DFT results

I4₁md TaAs (001) deposited on I4/mmm VNi₃ (001) by r2SCAN+rVV10 => junction contact potential -0.23 eV